DFT results

Task: estimate the r²SCAN result for NbCrTi4Si2C8 (Pm) (remark: another spin order may be lower).
Answer: magnetic moment per formula unit 2.81 μB

Q: What does GGA-PBE give for ThAsTe (#139)?
A: The magnetic moment per formula unit is 0.00 μB.

Q: What does r²SCAN give for ZnAuSc₃ (#63)?
A: The magnetic moment per formula unit is 0.00 μB.

Q: What does GGA-PBE give for Ni₂TiSc₄Si (#140)?
A: The magnetic moment per formula unit is 0.00 μB.

Q: What does HSE give for La₂LiAsO₆ (#148)?
A: The magnetic moment per formula unit is 0.00 μB.

Task: estimate the r²SCAN result for gupeiite (triiron silicide).
Answer: magnetic moment per formula unit 6.59 μB

Task: estimate the WC result for PdCo₃Fe₄ (#65) (remark: another spin order may be lower).
Answer: magnetic moment per formula unit 16.96 μB

Q: What does r²SCAN give for Ba₃Si₂B₆O₁₆ (#2)?
A: The magnetic moment per formula unit is 0.00 μB.